Calculated properties

BEEF-vdW predicts that lanthanum gold silicide (LaAu2Si2) (P4/nmm, #129) has a unit cell volume of 202.6 Å³, a number of formula units Z of 2 and a volume per atom of 20.26 Å³.
DFT-PBE gives alpha-tin (Fd-3m, #227) a unit cell volume (8 atoms) of 294.8 Å³.
DFT-r2SCAN predicts that Zn2Cd2Mg2Te5Se (Pm, #6) has a unit cell volume (12 atoms) of 375.1 Å³.
DFT-r2SCAN predicts that Ba5PdHgPb intermetallic (Fmmm, #69) has a unit cell volume of 2594 Å³, a number of formula units Z of 8 and a volume per atom of 40.53 Å³.
DFT-PBEsol gives Li2Mg2Ga5Al intermetallic (P4/mmm, #123) a unit cell volume of 168.6 Å³ and a number of formula units Z of 1.
OFR2 predicts that ruthenium iridium oxide (RuIrO4) (Cmmm, #65) has a unit cell volume (12 atoms) of 126.3 Å³ and a volume per atom of 10.53 Å³.
PET-OMAD-S (machine-learned potential) gives magnesium germanium nitride (MgGeN2) (R3m, #160) a unit cell volume (hexagonal axes) of 143.7 Å³ and a number of atoms in the cell of 12.
r2SCAN+U gives CrMoO4 (Pc) a unit cell volume of 126.1 Å³ and a number of formula units Z of 2.